Computed values

DFT-r2SCAN gives the (110) face of NbVO4 (niobium vanadium oxide) [I4_1md] (9.4 Å thick) a net moment of 0.3 μB/atom.

DFT-PBEsol predicts that TiWRuAg [P4mm] has a lowest optical phonon at the zone centre (negative if imaginary) of 120.0 cm⁻¹.

DFT-PBEsol gives Ti2AlB (titanium aluminum boride) [P6_3/mmc] (in the Ti2AlC lattice) a phonon-limited resistivity at 300 K of 34 μΩ cm.

DFT-PBEsol gives Cd3HgS4 [Cm] a shear modulus (Hill average) of 16.74 GPa, a Young's modulus (Hill average) of 46.03 GPa, a highest zone-centre vibration of the computed cell of 294.6 cm⁻¹, an energy of mixing from CdS and HgS in the P63mc structure of 2.014 meV/atom, a Poisson's ratio (Hill average) of 0.374 and a longitudinal speed of sound in a polycrystal of 3.883 km/s.